orthorhombic Ni5ZnGa2 (Cmmm) by DFT-r2SCAN → unit cell volume 182.1 Å³, number of formula units Z 2
triclinic HgGaAlTe3Se (P1) by SevenNet-l3i5+D3(BJ) (machine-learned potential) → unit cell volume (7 atoms) 211.3 Å³
orthorhombic Nb2PtAu (Cmmm) by DFT-r2SCAN → unit cell volume (Z = 2) 133.7 Å³, volume per atom 16.71 Å³
monoclinic Tl3Mn2ZrTe6 (C2/m) by r2SCAN+rVV10 → unit cell volume 715.9 Å³, number of atoms in the cell 24, volume per atom 29.83 Å³
tetragonal LiBeN (P4/nmm) by r2SCAN+rVV10 → unit cell volume (Z = 2) 42.24 Å³
IrO2 (P42/mnm) by DFT-PBE → unit cell volume (Z = 2) 65.75 Å³, volume per atom 10.96 Å³
rhombohedral V6Zn (R-3) by DFT-r2SCAN → unit cell volume (hexagonal axes, 21 atoms) 283.3 Å³, volume per atom 13.49 Å³
rhombohedral Ca2Mg3Zn (R-3m) by OFR2 → unit cell volume (hexagonal axes) 451.1 Å³, number of formula units Z 3
SnSi2 (I4/mmm) by PET-OMat-S (machine-learned potential) → unit cell volume 118.7 Å³, number of atoms in the cell 6
tetragonal MoAlP (I4mm) by DFT-r2SCAN → unit cell volume 83.10 Å³, number of atoms in the cell 6
monoclinic Hf2ZrTeS4Se (Cm) by HSE06+D3(BJ) → unit cell volume (Z = 2) 417.3 Å³
rhombohedral KScO2 (R-3m) by r2SCAN+rVV10 → unit cell volume (hexagonal axes) 162.0 Å³, number of formula units Z 3